[HSE06 + SOC] dolomite C2CaMgO6, p-type conduction (remark: The holes are so heavy that they may hop rather than move in bands, which the calculation assumes): maximum power factor per unit relaxation time (PF/τ) at 300 K = 32 ×10¹⁰ W/(m K² s), maximum power factor per unit relaxation time (PF/τ) at 600 K = 37 ×10¹⁰ W/(m K² s), maximum power factor per unit relaxation time (PF/τ) at 900 K = 37 ×10¹⁰ W/(m K² s)
[HSE06 + SOC] Ba9Ge4O in I4/m: undoped Seebeck coefficient at 300 K = -442 μV/K, undoped Seebeck coefficient at 600 K = -259 μV/K, undoped Seebeck coefficient at 900 K = -196 μV/K
[HSE06] BiGaIr2S6 in P21/m, interstitial S (remark: further charges may be stable): (0/-2) thermodynamic transition level above the valence band edge = 1.45 eV, (0/-2) thermodynamic transition level below the conduction band edge = 0.19 eV
[r2SCAN] La4ScZn5 in P4/mmm: optical dielectric constant (real part, 633 nm) = -5.3, imaginary permittivity ε″ at 633 nm = 19
[r²SCAN with HSE06 band edges] Bi6ZnO7(PO4)2 in C2, Pb on Bi's site, site 4c at 0.07 1.01 0.92, in the growth that favours it most (remark: further charges may be stable): formation energy with the Fermi level at midgap = 0.22 eV
[RPA+ on r²SCAN's orbitals] C, Mg migration by the interstitial mechanism, diamond-cubic, charge +2: activation energy for 3D migration = 2.14 eV
[HSE06] ErO4Ta in C2/c (remark: 4f levels left out): computed bandgap = 5.75 eV
[r2SCAN] Er2S3 in Pnma: average phonon frequency of the Er atoms = 107 1/cm, average phonon frequency of the S atoms = 246 1/cm